| crystal | symmetry | case | theory | result |
|---|---|---|---|---|
| Zr₅Ga₃ | P6₃/mcm, hexagonal | - | DFT (r2SCAN) | stiffness coefficient c11 226 GPa; stiffness coefficient c12 81.4 GPa; stiffness coefficient c13 55.2 GPa; stiffness coefficient c33 191 GPa; stiffness coefficient c44 69.6 GPa |
| NbPdSn | P63/mmc | - | DFT (r2SCAN) | formation energy per atom -0.29 eV per atom |
| olivine-type Ca₂SiS₄ | - | Li incorporated on the Ca sublattice (Li(Ca)), lattice site 4a (0 0 0), growth environment most favourable for its incorporation | r2SCAN with HSE06 band edges | ΔEf(q = +1) with the Fermi energy at the VBM 0.86 eV; ΔEf(q = 0) with the Fermi energy at the VBM 0.98 eV; ΔEf(q = -1) with the Fermi energy at the VBM 2.08 eV |
| In3Ga | Pmmn | - | DFT (r2SCAN) | mean Bader effective charge QB of In 0.10 e; mean Bader effective charge QB of Ga -0.31 e |
| CoPd3Te8 | C2/m | - | r2SCAN+rVV10 | ratio of absorption cross-section to particle volume for a small sphere suspended in water at wavelengths of 400 to 700 nm 16 μm²/μm³; ratio of absorption cross-section to particle volume for a small sphere suspended in water at wavelengths of 700 to 1350 nm 3.8 μm²/μm³ |
| Am₃SbTe₂ | Immm, orthorhombic | - | r2SCAN+rVV10 | average volume per atom 32.6 Å³ per atom |
| AgSi₂Sb₂As | Cc, monoclinic | same cell size and shape as AgSi₂Bi₂As | DFT (r2SCAN) | ⟨dNN⟩ 2.554 Å; average distance from the Sb site to its 4 nearest neighbors 2.683 Å |
| Sc6TeO12 | R-3 | - | DFT (r2SCAN) | electron polaron coupling constant α 3.78; e⁻ polaron binding energy 311 meV; averaged LO-phonon energy ELO 78 meV |
| Ba₂SrSbO₆ | Fm-3m, cubic | - | DFT (r2SCAN) | ε1 at 633 nm 2.5; ε″(633 nm) 0.33 |
| Sr₆N₃HCl₂ | P-3m1, trigonal | - | hybrid DFT (HSE06) | computed smallest direct band-gap energy Eg,dir 2.89 eV; computed band gap including spin-orbit coupling 2.88 eV |
| CaGa₂Se₂Te₂ | Cccm, orthorhombic | - | DFT (PBEsol) | minimum optical phonon frequency ω_min at the Γ point (imaginary modes negative) 36.80 1/cm |
| Mg₃NiSi₃ | C2/m, monoclinic | - | DFT (r2SCAN) | interband ε2 averaged over 800–2500 nm 20 |
| Mg5Ga4Al4 | I4/m | - | DFT (r2SCAN) | number of 4s electrons per gallium atom in filled states 1.4; occupied Ga 4s band centre relative to EF -6.21 eV; number of 4p electrons per gallium atom in filled states 3.0; occupied Ga 4p band centre relative to EF -2.89 eV; number of 3p electrons per aluminum atom in filled states 2.2; occupied Al 3p band centre relative to EF -4.38 eV |
| CaV₃O₈(110) slab | C2/m, monoclinic | 14.0 Å thin film | hybrid DFT (HSE06) | net spin moment 0.08 Bohr magnetons per atom |
| Mg₂ScNbO₆ | Fm-3m, cubic | - | DFT (PBEsol) | average volume per atom 12.4 Å³ per atom |
| Ni₂O(BO₃) | Pnma, orthorhombic | - | r2SCAN+U | shear modulus 75.4 GPa; modulus of elasticity 197 GPa; Poisson ratio 0.31; mass density 5.01 g/cm3; bulk modulus 168 GPa; universal anisotropy index A^U 0.97 |